Simulation summary

r²SCAN run on Fe2PdSe4 (space group C2/m) finished: magnetic moment per atom = 0.00 Bohr magnetons per atom
r²SCAN run on Cu2RuO5 (space group C2/c) finished: magnetic moment per atom = 0.03 Bohr magnetons per atom